Q: What does r2SCAN give for Ru5GaGe4 (ruthenium gallium germanide) (space group P4/mmm)?
A: The elastic constant (C11) is 428 GPa, the elastic constant (C12) is 136 GPa, the elastic constant (C13) is 135 GPa, the elastic constant (C33) is 422 GPa, the elastic constant (C44) is 32.2 GPa and the elastic constant (C66) is 46.8 GPa.

Q: What does r2SCAN give for Cu2Si2AsP3 (space group C2)?
A: The elastic constant (C11) is 148 GPa, the elastic constant (C12) is 82.1 GPa, the elastic constant (C13) is 68.7 GPa, the elastic constant (C22) is 101 GPa, the elastic constant (C23) is 85.0 GPa and the elastic constant (C33) is 150 GPa.

Q: What does r2SCAN+U and PBEsol+U give for SnV4S8 (tin vanadium sulfide) (space group F-43m)?
A: The elastic constant (C44) is 41.0 GPa, the elastic constant (C55) is 39.3 GPa, the elastic constant (C66) is 46.3 GPa, the elastic constant (C15) is -0.8 GPa, the elastic constant (C25) is 1.1 GPa and the elastic constant (C35) is -1.0 GPa.

Q: What does r2SCAN+rVV10 give for Y4GeTe3 (space group Cmmm)?
A: The elastic constant (C11) is 115 GPa, the elastic constant (C12) is 21.4 GPa, the elastic constant (C13) is 62.7 GPa, the elastic constant (C22) is 157 GPa, the elastic constant (C23) is 19.5 GPa and the elastic constant (C33) is 120 GPa.

Task: estimate the r2SCAN result for Ba3Ag2Au4 (space group C2/m).
Answer: elastic constant (C46) 2.4 GPa

Q: What does r2SCAN give for Y3Mg3IrPtCu (space group P-6)?
A: The elastic constant (C11) is 113 GPa, the elastic constant (C12) is 62.1 GPa, the elastic constant (C13) is 71.7 GPa, the elastic constant (C33) is 110 GPa and the elastic constant (C44) is 34.7 GPa.

Task: estimate the r2SCAN result for Ti3Ni2Rh2As4 (space group Pm).
Answer: elastic constant (C44) 64.9 GPa, elastic constant (C55) 70.7 GPa, elastic constant (C66) 72.7 GPa, elastic constant (C15) 11.4 GPa, elastic constant (C25) -4.1 GPa and elastic constant (C35) 8.9 GPa

Q: What does r2SCAN give for ordered Hf0.75Zr0.25O2 (space group I-42m)?
A: The elastic constant (C11) is 493 GPa, the elastic constant (C12) is 135 GPa, the elastic constant (C13) is 67.6 GPa, the elastic constant (C33) is 309 GPa, the elastic constant (C44) is 17.9 GPa and the elastic constant (C66) is 71.5 GPa.